r2SCAN+rVV10 run on Li₂BaI₄ (P4/nbm) finished: ρ_calc = 4.27 g/cm3, energy above the convex hull of competing phases = 21 meV/atom, E_coh per atom = 3.27 eV per atom
DFT-r2SCAN run on TaSiC₂ (R3m) finished: lowest ω_opt(Γ) (< 0 if imaginary) = 152.6 1/cm
DFT-PBE run on NiAs-type VTe finished: ρ_calc = 6.79 g/cm3, energy above the convex hull of competing phases = 66 meV/atom, E_coh per atom = 4.15 eV per atom, D(EF) = 0.02 per eV per atom
r2SCAN+rVV10 with independent particles and HSE06's gap run on Ca₂BCF₃ (Pcca) finished: ion-clamped dielectric constant within the independent-particle approximation (IPA) = 4.79, polarization anisotropy of the absorption onset = 2.48 eV, theoretical maximum solar cell efficiency for a film 500 nm thick = 26.1 %, linear absorption coefficient at a wavelength of 589 nm = 33.66 per μm
DFT-PBEsol run on MoPt (Pmma) finished: largest Pt–ligand distance in the first coordination shell = 2.810 angstrom
revPBE run on NaNbS₂ (P6₃/mmc) finished: lowest ω_opt(Γ) (< 0 if imaginary) = 50.75 1/cm
DFT-r2SCAN run on PdSnF₈ (P1̄), spin-restricted finished: ρ_calc = 4.87 g/cm3, E_coh per atom = 3.36 eV per atom
at 1064 nm, r2SCAN carried to HSE06's gap by Miller's rule run on TlBrO₃ (R3m), wavelength: 1064 finished: effective nonlinear coefficient d_eff at 1064 nm in the optimum phase-matching direction = 0.60 pm/V, phase-matched figure of merit d_eff²/n³ at 1064 nm = 0.053 pm²/V², powder SHG coefficient at 1064 nm = 0.85 pm/V, largest nonlinear optical coefficient d at 1064 nm with all waves polarised in the same direction = 1.89 pm/V
DFT-PBE run on cubic ReO₃ (Pm3̄m), at 5 GPa finished: lowest ω_opt(Γ) (< 0 if imaginary) = 376.6 1/cm
rev-vdW-DF2 run on PbGeCTe (P3m1), sheet, 2 layers finished: energy of cleavage = 0.52 J m⁻²
a learned potential, Reuss's bound at 300 K, on a structure that the potential relaxed and DFT didn't run on CsLa₂CuSe₄ (Cmcm) finished: Reuss bulk modulus at 300 K from a machine-learning interatomic potential = 43.9 GPa
r2SCAN+rVV10 run on CoFeO2(OH)2 (P21/c) finished: site magnetic moment (max.) = 3.77 Bohr magnetons, saturation magnetic polarisation Js = 0.00 T, FM stabilisation energy against the most favourable competing order = -178 meV per magnetic atom
PET-OMat-S (machine-learned potential) run on NiAg₃ (P6̄m2) finished: lowest ω_opt(Γ) (< 0 if imaginary) = 50.04 1/cm
r2SCAN+U run on CoAsO₄ (P2₁/c), spin-restricted finished: theoretical lowest direct bandgap = 2.15 eV
DFT-r2SCAN run on Ag₃SbPo₄ (I4̄2m) finished: net magnetization = 0.00 μB per atom
DFT-PBEsol run on AlPS4 (I-4) finished: harmonic average of the effective mass of holes over crystal directions = 0.888 m_0, isotropic shear modulus μ (Hill approximation) = 16.39 GPa, isotropic Young's modulus in the Voigt–Reuss–Hill (VRH) scheme = 40.19 GPa, stiffness matrix element C11 = 45.97 GPa, stiffness matrix element C12 = 1.11 GPa